First-principles data

Q: What does r2SCAN give for Ba4Sr5Zn2 [P2/m]?
A: The energy above the ground-state hull is 59 meV atom⁻¹, the cohesive energy per atom is 1.85 eV/atom, the DOS at the Fermi level is 0.69 per eV per atom, the Sommerfeld parameter γ from the bare DOS at E$_{F}$ is 17.9 mJ/(mol K²) and the mass density is 3.24 g/cm³.

Q: What does r2SCAN give for orthorhombic Mn-Fe-Ga compound Mn$_{2}$FeGa$_{3}$ [Cmce]?
A: The energy above the ground-state hull is 6 meV atom⁻¹, the cohesive energy per atom is 3.47 eV/atom, the DOS at the Fermi level is 0.28 per eV per atom, the Sommerfeld parameter γ from the bare DOS at E$_{F}$ is 3.90 mJ/(mol K²) and the mass density is 7.58 g/cm³.

Task: estimate the r2SCAN result for monoclinic Ba-Ag-In compound Ba$_{3}$Ag$_{8}$In$_{3}$ [C2/m].
Answer: energy above the ground-state hull 35 meV atom⁻¹, cohesive energy per atom 2.87 eV/atom, DOS at the Fermi level 0.52 per eV per atom, Sommerfeld parameter γ from the bare DOS at E$_{F}$ 17.1 mJ/(mol K²) and mass density 7.41 g/cm³

Task: estimate the r²SCAN+rVV10 result for Cu5Sn2Te7 [C2].
Answer: energy above the ground-state hull 0.0 meV atom⁻¹, cohesive energy per atom 3.38 eV/atom, DOS at the Fermi level 0.28 per eV per atom, Sommerfeld parameter γ from the bare DOS at E$_{F}$ 9.2 mJ/(mol K²), mass density 6.23 g/cm³ and formation energy E$_{f}$ calculated with spin–orbit coupling (SOC) -0.156 eV/atom

Task: estimate the r²SCAN+rVV10 result for monoclinic YAg$_{2}$Sn$_{3}$Se$_{6}$ (yttrium silver tin selenide) [C2/m].
Answer: energy above the ground-state hull 60 meV atom⁻¹, cohesive energy per atom 3.80 eV/atom, DOS at the Fermi level 0.31 per eV per atom, Sommerfeld parameter γ from the bare DOS at E$_{F}$ 8.8 mJ/(mol K²), mass density 6.38 g/cm³ and formation energy E$_{f}$ calculated with spin–orbit coupling (SOC) -0.688 eV/atom

Q: What does r2SCAN give for cubic Laves phase SrPd$_{2}$?
A: The energy above the ground-state hull is 0.0 meV atom⁻¹, the cohesive energy per atom is 3.99 eV/atom, the DOS at the Fermi level is 0.32 per eV per atom, the Sommerfeld parameter γ from the bare DOS at E$_{F}$ is 2.28 mJ/(mol K²) and the mass density is 8.23 g/cm³.
Measurements on it find a density of 8.474 g/cm³ (Cu2Mg type (C15)).

Q: What does r2SCAN give for tetragonal W-Mo-Cr compound WMo$_{4}$Cr [P4/mmm]?
A: The energy above the ground-state hull is 88 meV atom⁻¹, the cohesive energy per atom is 5.58 eV/atom, the DOS at the Fermi level is 0.48 per eV per atom, the Sommerfeld parameter γ from the bare DOS at E$_{F}$ is 6.72 mJ/(mol K²), the mass density is 11.37 g/cm³ and the formation energy E$_{f}$ calculated with spin–orbit coupling (SOC) is 0.089 eV/atom.

Q: What does r2SCAN give for SrAu11Ga [C2/m]?
A: The energy above the ground-state hull is 7 meV atom⁻¹, the cohesive energy per atom is 3.50 eV/atom, the DOS at the Fermi level is 0.25 per eV per atom, the Sommerfeld parameter γ from the bare DOS at E$_{F}$ is 7.5 mJ/(mol K²), the mass density is 15.48 g/cm³ and the formation energy E$_{f}$ calculated with spin–orbit coupling (SOC) is -0.252 eV/atom.

Task: estimate the r2SCAN result for tetragonal Sc-Fe-Pd compound Sc$_{2}$FePd$_{9}$ [P4/mmm].
Answer: energy above the ground-state hull 10 meV atom⁻¹, cohesive energy per atom 4.76 eV/atom, DOS at the Fermi level 0.62 per eV per atom, Sommerfeld parameter γ from the bare DOS at E$_{F}$ 17.4 mJ/(mol K²) and mass density 10.01 g/cm³

Q: What does r²SCAN+rVV10 give for rhombohedral MgB (magnesium boride) [R$\bar{3}$m]?
A: The energy above the ground-state hull is 14 meV atom⁻¹, the cohesive energy per atom is 4.18 eV/atom, the DOS at the Fermi level is 0.23 per eV per atom, the Sommerfeld parameter γ from the bare DOS at E$_{F}$ is 1.06 mJ/(mol K²) and the mass density is 2.32 g/cm³.

Q: What does r2SCAN give for orthorhombic Zr$_{3}$GeSi [Cmmm]?
A: The energy above the ground-state hull is 1 meV atom⁻¹, the cohesive energy per atom is 6.03 eV/atom, the DOS at the Fermi level is 0.77 per eV per atom, the Sommerfeld parameter γ from the bare DOS at E$_{F}$ is 9.10 mJ/(mol K²) and the mass density is 6.51 g/cm³.

Task: estimate the r2SCAN result for YIrGa3 [P21/m].
Answer: energy above the ground-state hull 116 meV atom⁻¹, cohesive energy per atom 4.62 eV/atom, DOS at the Fermi level 0.40 per eV per atom, Sommerfeld parameter γ from the bare DOS at E$_{F}$ 4.65 mJ/(mol K²), mass density 8.88 g/cm³ and formation energy E$_{f}$ calculated with spin–orbit coupling (SOC) -0.659 eV/atom

Q: What does r²SCAN+rVV10 give for 1T-NbS2 [P-3m1]?
A: The energy above the ground-state hull is 42 meV atom⁻¹, the cohesive energy per atom is 5.49 eV/atom, the DOS at the Fermi level is 0.64 per eV per atom, the Sommerfeld parameter γ from the bare DOS at E$_{F}$ is 4.53 mJ/(mol K²) and the mass density is 4.47 g/cm³.
When NbS2 (phase not stated) is measured, the cohesive energy is 5.68 eV per atom, the Sommerfeld coefficient is 10.71 mJ/(mol K²) and the density is 4.4 g/cm³.

Task: estimate the r²SCAN+rVV10 result for Bi2Ge3S6 [R3m].
Answer: energy above the ground-state hull 130 meV atom⁻¹, cohesive energy per atom 3.49 eV/atom, DOS at the Fermi level 0.16 per eV per atom, Sommerfeld parameter γ from the bare DOS at E$_{F}$ 4.3 mJ/(mol K²), mass density 5.45 g/cm³ and formation energy E$_{f}$ calculated with spin–orbit coupling (SOC) -0.195 eV/atom

Task: estimate the r2SCAN result for orthorhombic Sc-Pd-Au compound Sc$_{2}$Pd$_{7}$Au$_{3}$ [Fmmm].
Answer: energy above the ground-state hull 49 meV atom⁻¹, cohesive energy per atom 4.51 eV/atom, DOS at the Fermi level 0.31 per eV per atom, Sommerfeld parameter γ from the bare DOS at E$_{F}$ 8.8 mJ/(mol K²), mass density 12.22 g/cm³ and formation energy E$_{f}$ calculated with spin–orbit coupling (SOC) -0.598 eV/atom

Q: What does r2SCAN give for monoclinic Ba$_{2}$PtSi (barium platinum silicide) [P2$_{1}$/m]?
A: The energy above the ground-state hull is 71 meV atom⁻¹, the cohesive energy per atom is 4.37 eV/atom, the DOS at the Fermi level is 0.46 per eV per atom, the Sommerfeld parameter γ from the bare DOS at E$_{F}$ is 4.28 mJ/(mol K²), the mass density is 6.60 g/cm³ and the formation energy E$_{f}$ calculated with spin–orbit coupling (SOC) is -0.748 eV/atom.

Q: What does r2SCAN give for hexagonal YFe$_{6}$Si$_{6}$ (yttrium iron silicide) [P6/mmm]?
A: The energy above the ground-state hull is 41 meV atom⁻¹, the cohesive energy per atom is 4.98 eV/atom, the DOS at the Fermi level is 0.34 per eV per atom, the Sommerfeld parameter γ from the bare DOS at E$_{F}$ is 10.5 mJ/(mol K²) and the mass density is 5.83 g/cm³.

Task: estimate the r²SCAN+rVV10 result for rhombohedral K$_{3}$Np$_{3}$SnS$_{8}$ (potassium neptunium tin sulfide) [R$\bar{3}$m].
Answer: energy above the ground-state hull 38 meV atom⁻¹, cohesive energy per atom 4.68 eV/atom, DOS at the Fermi level 0.32 per eV per atom, Sommerfeld parameter γ from the bare DOS at E$_{F}$ 11.4 mJ/(mol K²), mass density 4.78 g/cm³ and formation energy E$_{f}$ calculated with spin–orbit coupling (SOC) -1.607 eV/atom

Task: estimate the r2SCAN result for monoclinic HfNb$_{5}$C$_{4}$ (hafnium niobium carbide) [C2/m].
Answer: energy above the ground-state hull 70 meV atom⁻¹, cohesive energy per atom 7.55 eV/atom, DOS at the Fermi level 0.37 per eV per atom, Sommerfeld parameter γ from the bare DOS at E$_{F}$ 8.7 mJ/(mol K²), mass density 8.59 g/cm³ and formation energy E$_{f}$ calculated with spin–orbit coupling (SOC) -0.651 eV/atom

Q: What does r2SCAN give for YbRh2 [Fd-3m]?
A: The energy above the ground-state hull is 0.0 meV atom⁻¹, the cohesive energy per atom is 4.94 eV/atom, the DOS at the Fermi level is 2.00 per eV per atom, the Sommerfeld parameter γ from the bare DOS at E$_{F}$ is 14.16 mJ/(mol K²), the mass density is 12.11 g/cm³ and the formation energy E$_{f}$ calculated with spin–orbit coupling (SOC) is -0.683 eV/atom.

Task: estimate the r2SCAN result for monoclinic Sr$_{2}$ScZrO$_{6}$ (strontium scandium zirconium oxide) [C2/m].
Answer: energy above the ground-state hull 87 meV atom⁻¹, cohesive energy per atom 6.34 eV/atom, DOS at the Fermi level 0.62 per eV per atom, Sommerfeld parameter γ from the bare DOS at E$_{F}$ 14.7 mJ/(mol K²) and mass density 4.89 g/cm³

Task: estimate the r2SCAN result for La2HfIn9 [P4/mmm].
Answer: energy above the ground-state hull 32 meV atom⁻¹, cohesive energy per atom 3.43 eV/atom, DOS at the Fermi level 0.40 per eV per atom, Sommerfeld parameter γ from the bare DOS at E$_{F}$ 11.4 mJ/(mol K²), mass density 8.12 g/cm³ and formation energy E$_{f}$ calculated with spin–orbit coupling (SOC) -0.445 eV/atom

Q: What does r2SCAN give for HfZrMoPt [F-43m]?
A: The energy above the ground-state hull is 51 meV atom⁻¹, the cohesive energy per atom is 6.47 eV/atom, the DOS at the Fermi level is 0.37 per eV per atom, the Sommerfeld parameter γ from the bare DOS at E$_{F}$ is 3.52 mJ/(mol K²), the mass density is 12.9 g/cm³ and the formation energy E$_{f}$ calculated with spin–orbit coupling (SOC) is -0.632 eV/atom.

Task: estimate the r²SCAN+rVV10 result for monoclinic KEuGeSe$_{4}$ [P2$_{1}$/m].
Answer: energy above the ground-state hull 13 meV atom⁻¹, cohesive energy per atom 3.79 eV/atom, DOS at the Fermi level 0.58 per eV per atom, Sommerfeld parameter γ from the bare DOS at E$_{F}$ 9.59 mJ/(mol K²) and mass density 4.89 g/cm³

Task: estimate the r2SCAN result for CuRhSe4 [C2/m].
Answer: energy above the ground-state hull 90 meV atom⁻¹, cohesive energy per atom 3.50 eV/atom, DOS at the Fermi level 0.26 per eV per atom, Sommerfeld parameter γ from the bare DOS at E$_{F}$ 3.72 mJ/(mol K²) and mass density 6.79 g/cm³

Task: estimate the r2SCAN result for rhombohedral Y-Au-Al compound YAu$_{2}$Al [R$\bar{3}$m].
Answer: energy above the ground-state hull 71 meV atom⁻¹, cohesive energy per atom 4.40 eV/atom, DOS at the Fermi level 0.44 per eV per atom, Sommerfeld parameter γ from the bare DOS at E$_{F}$ 4.12 mJ/(mol K²), mass density 10.46 g/cm³ and formation energy E$_{f}$ calculated with spin–orbit coupling (SOC) -0.794 eV/atom

Q: What does r2SCAN give for orthorhombic TbRe$_{2}$SiC [Cmcm] (remark: 4f levels left out)?
A: The energy above the ground-state hull is 0.0 meV atom⁻¹, the DOS at the Fermi level is 0.43 per eV per atom, the Sommerfeld parameter γ from the bare DOS at E$_{F}$ is 5.05 mJ/(mol K²), the mass density is 12.23 g/cm³ and the formation energy E$_{f}$ calculated with spin–orbit coupling (SOC) is -0.541 eV/atom.

Q: What does r2SCAN give for trigonal Rh-Pt compound Rh$_{2}$Pt [P$\bar{3}$m1]?
A: The energy above the ground-state hull is 18 meV atom⁻¹, the cohesive energy per atom is 5.53 eV/atom, the DOS at the Fermi level is 1.50 per eV per atom, the Sommerfeld parameter γ from the bare DOS at E$_{F}$ is 10.62 mJ/(mol K²), the mass density is 15.56 g/cm³ and the formation energy E$_{f}$ calculated with spin–orbit coupling (SOC) is -0.009 eV/atom.

Q: What does r2SCAN give for Rh5InAl4 [P4/mmm]?
A: The energy above the ground-state hull is 4 meV atom⁻¹, the cohesive energy per atom is 5.43 eV/atom, the DOS at the Fermi level is 0.26 per eV per atom, the Sommerfeld parameter γ from the bare DOS at E$_{F}$ is 6.1 mJ/(mol K²) and the mass density is 8.82 g/cm³.

Q: What does r2SCAN give for Ba3Ag4Au4 [Immm]?
A: The energy above the ground-state hull is 35 meV atom⁻¹, the cohesive energy per atom is 3.35 eV/atom, the DOS at the Fermi level is 0.31 per eV per atom, the Sommerfeld parameter γ from the bare DOS at E$_{F}$ is 8.0 mJ/(mol K²), the mass density is 9.14 g/cm³ and the formation energy E$_{f}$ calculated with spin–orbit coupling (SOC) is -0.500 eV/atom.

Task: estimate the r2SCAN result for orthorhombic LuPtGe (lutetium platinum germanide) [Pnma].
Answer: energy above the ground-state hull 0.0 meV atom⁻¹, cohesive energy per atom 5.81 eV/atom, DOS at the Fermi level 0.34 per eV per atom, Sommerfeld parameter γ from the bare DOS at E$_{F}$ 2.43 mJ/(mol K²), mass density 13.25 g/cm³ and formation energy E$_{f}$ calculated with spin–orbit coupling (SOC) -1.172 eV/atom

Q: What does r2SCAN give for TmPt2 [Fd-3m] (remark: 4f levels left out)?
A: The energy above the ground-state hull is 76 meV atom⁻¹, the DOS at the Fermi level is 0.56 per eV per atom, the Sommerfeld parameter γ from the bare DOS at E$_{F}$ is 3.96 mJ/(mol K²), the mass density is 17.02 g/cm³ and the formation energy E$_{f}$ calculated with spin–orbit coupling (SOC) is -1.180 eV/atom.